Computed values

When cubic NiCo3 in Pm-3m is calculated with DFT-LDA, the magnetic moment is 5.51 μB/formula unit.